DFT results

Sc₈Se (space group P6̄2m, No. 189) / r2SCAN / dNN(Sc–Se) 2.80 Å / shortest Sc–Sc distance 3.10 Å
GeIrSc (space group P6̄2m, No. 189) / r2SCAN / dNN(Ir–Ge) 2.53 Å / dNN(Sc–Ge) 2.78 Å
Rh3Sb2As2 (space group P21/c) / r2SCAN / dNN(Rh–As) 2.41 Å / dNN(Rh–Sb) 2.62 Å
CsHgTe₂Tl (space group P2/c, No. 13) / r2SCAN+rVV10 / dNN(Hg–Te) 2.68 Å / dNN(Tl–Te) 3.18 Å / dNN(Cs–Te) 3.80 Å
BiEu₂FeO₇ (space group Imma, No. 74) / r2SCAN+U / dNN(Fe–O) 2.00 Å / dNN(Bi–O) 2.08 Å / dNN(Eu–O) 2.27 Å
Br₁₀CoPm₆ (space group P1̄, No. 2) / r2SCAN+rVV10 / dNN(Pm–Co) 2.59 Å / dNN(Pm–Br) 2.85 Å
Cu₇O₁₉V₆ (space group P1̄, No. 2) / r2SCAN+U / dNN(V–O) 1.68 Å / dNN(Cu–O) 1.95 Å
La4IrPt (space group C2/c) / r2SCAN / dNN(La–Ir) 2.75 Å / dNN(La–Pt) 2.86 Å
La₃S₈Y₄ (space group C2/m, No. 12) / r2SCAN / dNN(Y–S) 2.76 Å / dNN(La–S) 2.85 Å
C₃CoN₃Sr₃ (space group P6₃/m, No. 176) / r2SCAN / dNN(C–N) 1.24 Å / dNN(Co–C) 1.74 Å / dNN(Sr–N) 2.55 Å
AgNa₂O₄Pd (space group P2/m, No. 10) / r2SCAN / dNN(Pd–O) 2.02 Å / dNN(Ag–O) 2.14 Å / dNN(Na–O) 2.33 Å
CsMnSbSe₃ (space group Cmc2₁, No. 36) / r2SCAN+rVV10 / dNN(Mn–Se) 2.50 Å / dNN(Sb–Se) 2.68 Å / dNN(Cs–Se) 3.62 Å
Pt₂Rh₆Ru₃ (space group P1̄, No. 2) / r2SCAN / shortest Ru–Ru distance 2.60 Å / dNN(Ru–Rh) 2.63 Å / shortest Rh–Rh distance 2.66 Å / dNN(Rh–Pt) 2.69 Å
Cs₂MnS₄V (space group Fddd, No. 70) / r2SCAN+rVV10 / dNN(V–S) 2.21 Å / dNN(Mn–S) 2.36 Å / dNN(Cs–S) 3.52 Å
AsLi₃Pd₄ (space group I4/mmm, No. 139) / r2SCAN / dNN(Li–Pd) 2.58 Å / dNN(Pd–As) 2.59 Å
YIn3S6 (space group P21/m) / r2SCAN / dNN(In–S) 2.54 Å / dNN(Y–S) 2.75 Å